First-principles data

α-GeSe (space group Pnma) was studied in HSE06, on the structure from r²SCAN+rVV10, where its electronic permittivity in HSE06 equals 12.27.